First-principles data

Task: estimate the r²SCAN result for Ba6AgZn5 [Cmmm, #65].
Answer: density of states at the Fermi level 0.80 per eV per atom

Task: estimate the r²SCAN result for Zr2Ir5Al [Pbam, #55].
Answer: density of states at the Fermi level 0.50 per eV per atom